{"formula": "Cu-Au-Zn compound Cu4Au3Zn", "sg": "Immm", "xc": "r2SCAN", "distance between nearest copper atoms [Å]": 2.54, "shortest Cu–Au bond length [Å]": 2.64, "shortest Au–Zn bond length [Å]": 2.67}
{"formula": "barium neptunium hafnium oxide Ba2NpHfO6", "sg": "C2/m", "xc": "r²SCAN+U", "shortest Hf–O bond length [Å]": 2.09, "shortest Np–O bond length [Å]": 2.24, "shortest Ba–O bond length [Å]": 2.73}
{"formula": "lithium mercury chloride LiHg2Cl5", "sg": "P1", "xc": "r²SCAN+rVV10", "shortest Hg–Cl bond length [Å]": 2.30, "shortest Li–Cl bond length [Å]": 2.49}
{"formula": "BaPt6Al12", "sg": "R-3m", "xc": "r2SCAN", "shortest Pt–Al bond length [Å]": 2.52, "shortest Ba–Al bond length [Å]": 3.32}
{"formula": "Ca2SnBiN", "sg": "P4/mmm", "xc": "r2SCAN", "shortest Sn–N bond length [Å]": 2.35, "shortest Ca–N bond length [Å]": 2.48, "shortest Ca–Bi bond length [Å]": 3.41}
{"formula": "Y-Sn-Bi compound YSnBi", "sg": "Cmcm", "xc": "r²SCAN+rVV10", "distance between nearest tin atoms [Å]": 2.94, "distance between nearest bismuth atoms [Å]": 3.15, "shortest Y–Sn bond length [Å]": 3.23}
{"formula": "barium cerium neptunium oxide Ba3CeNp2O9", "sg": "P-3m1", "xc": "r2SCAN", "shortest Np–O bond length [Å]": 2.21, "shortest Ce–O bond length [Å]": 2.23, "shortest Ba–O bond length [Å]": 3.12}
{"formula": "K4SnS4", "sg": "P42/nmc", "xc": "r²SCAN+rVV10", "shortest Sn–S bond length [Å]": 2.40, "shortest K–S bond length [Å]": 3.18}
{"formula": "Ag2SbS3", "sg": "Immm", "xc": "r2SCAN", "shortest Ag–S bond length [Å]": 2.65, "shortest Sb–S bond length [Å]": 2.65}
{"formula": "lithium scandium vanadium chloride LiScVCl6", "sg": "P-31c", "xc": "r²SCAN+U", "shortest Sc–Cl bond length [Å]": 2.49, "shortest V–Cl bond length [Å]": 2.50, "shortest Li–Cl bond length [Å]": 2.64}
{"formula": "calcium yttrium zinc silicide CaY2Zn4Si4", "sg": "Immm", "xc": "r2SCAN", "shortest Zn–Si bond length [Å]": 2.34, "shortest Ca–Zn bond length [Å]": 3.08, "shortest Y–Si bond length [Å]": 3.10}
{"formula": "CaAgAu2Ga", "sg": "I-4m2", "xc": "r2SCAN", "distance between nearest gold atoms [Å]": 2.71, "shortest Ag–Au bond length [Å]": 2.74, "shortest Au–Ga bond length [Å]": 2.74, "shortest Ca–Au bond length [Å]": 3.16}